Computed values

yttrium borate (YBO₃) (space group Pnma) by r2SCAN → conduction-band effective mass 0.73 m₀
HoNa₃Si₂O₇ (space group P6₃/m) by r2SCAN → conduction-band effective mass 0.52 m₀
Mg₂SnCdTe₄ (space group I4̄) by HSE06 → conduction-band effective mass 0.52 m₀
Y₂InScN₄ (space group C2/m) by r2SCAN → conduction-band effective mass 0.39 m₀